Calculated properties

cubic MgLiSb (space group F-43m)
functional: DFT (r2SCAN)
unit-cell volume (Z = 4): 254.8 Å³
volume per atom: 21.23 Å³

triclinic AlKSi3O8 (space group P-1)
functional: hybrid DFT (HSE06)
cell volume: 367.6 Å³
number of atoms in the cell: 26

rhombohedral KHF2 (space group R-3m)
functional: WC
volume of the conventional unit cell (hexagonal axes): 202.5 Å³
number of formula units Z: 3

monoclinic Ta8Cu3S24 (space group Pm)
functional: DFT (r2SCAN)
volume of the unit cell: 715.8 Å³
number of atoms in the cell: 35